First-principles data

Crystal & Symmetry & Case & Functional & Result \\
\hline
Ru2V5(100) surface & C2/m, No. 12 & 13.9 Å film & r²SCAN & density of electronic states g(E) within roughly 0.2 eV on either side of the Fermi level 0.872 states/eV per atom \\
AsSeO & I4/mmm & - & rMGGAC & density of electronic states g(E) within roughly 0.2 eV on either side of the Fermi level 0.057 states/eV per atom \\
Al3NiNb2 & R-3m, No. 166 & - & r²SCAN+rVV10 & density of electronic states g(E) within roughly 0.2 eV on either side of the Fermi level 0.561 states/eV per atom \\
Mn4MoTi & F-43m, No. 216 & - & TASK & density of electronic states g(E) within roughly 0.2 eV on either side of the Fermi level 1.408 states/eV per atom \\
orthorhombic Cu2GeSe3 & Imm2 & - & optB88-vdW & density of electronic states g(E) within roughly 0.2 eV on either side of the Fermi level 0.151 states/eV per atom \\
Hf3C2 & R-3m, No. 166 & - & r²SCAN+SOC & density of electronic states g(E) within roughly 0.2 eV on either side of the Fermi level 0.483 states/eV per atom \\
CuY2Te & R3m, No. 160 & - & GGA-PBEsol & density of electronic states g(E) within roughly 0.2 eV on either side of the Fermi level 0.807 states/eV per atom; mean carrier speed at the Fermi energy 2.768 10⁵ m/s; Voigt–Reuss–Hill shear modulus 25.51 GPa; E_Hill 67.71 GPa; stiffness matrix element C11 86.85 GPa; stiffness matrix element C12 45.09 GPa \\
TaNbMo4 & P-3m1 & - & r²SCAN & density of electronic states g(E) within roughly 0.2 eV on either side of the Fermi level 0.456 states/eV per atom \\